First-principles data

## FePt12Cu3 (P4/mmm)
DFT (r2SCAN) results
logarithmic volume derivative of the magnetic moment: 0.74
bulk modulus under hydrostatic loading: 246 GPa

## Fr2LiInAs2 (Ibam)
r2SCAN+rVV10 results
barycentre of the filled part of the As 4p band referenced to the valence band edge Ev: -1.44 eV